r2SCAN gives Na4TeO5 in P-1 a static dielectric constant ε0 of 12. r2SCAN predicts that Ga8Cu4Y in I4/mmm has an average Bader volume of Y of 15.7 Å³, an average Bader volume of Cu of 13.4 Å³ and an average Bader volume of Ga of 16.1 Å³. r2SCAN gives Al4Ir3Rh in I4/mmm a Rh 4d electron count per atom (filled states) of 8.5, a DOS-weighted average of E − EF over occupied Rh 4d states of -3.81 eV, an Ir 5d electron count per atom (filled states) of 8.2, a DOS-weighted average of E − EF over occupied Ir 5d states of -4.11 eV, an Al 3p electron count per atom (filled states) of 2.1 and a DOS-weighted average of E − EF over occupied Al 3p states of -5.53 eV. TM gives HgSbOSe in C2 a calculated minimum vertical band gap of 1.189 eV. r2SCAN predicts that Pd6Fe2Cr in Fmmm has a Cr 3d electron count per atom (filled states) of 4.9, a DOS-weighted average of E − EF over occupied Cr 3d states of -2.26 eV, a Fe 3d electron count per atom (filled states) of 6.4, a DOS-weighted average of E − EF over occupied Fe 3d states of -4.09 eV, a Pd 4d electron count per atom (filled states) of 9.3 and a DOS-weighted average of E − EF over occupied Pd 4d states of -3.12 eV. PBEsol predicts that Al2Fe7 in P-3m1 (pressure: 9 GPa) has a softest optical mode frequency at q = 0 (negative if unstable) of 149.3 cm⁻¹. r2SCAN gives CaBiIn2O6 in R3 a formation energy per atom of -1.9 eV atom⁻¹. r2SCAN with HSE06 band edges gives O on the N site (ON) in Mg2SrN2 in P-3m1 a transition level ε(+1/0) measured from the VBM of 2.90 eV and a transition level ε(+1/0) measured down from the CBM of 0.01 eV.